RuFeTa₂As₂ (space group Pm) was studied in r²SCAN, where its formation energy from the elements equals -0.4 eV atom⁻¹.

Within r2SCAN+rVV10, Bi2OF4 (space group C2/c) is found to have a formation energy from the elements of -2.4 eV atom⁻¹.

CoCuK₂F₆ (space group P4/mmm) was studied in r2SCAN+U, where its formation energy from the elements equals -2.5 eV atom⁻¹.

K3AlO3 (space group C2/m) was studied in r²SCAN, where its formation energy from the elements equals -2.2 eV atom⁻¹.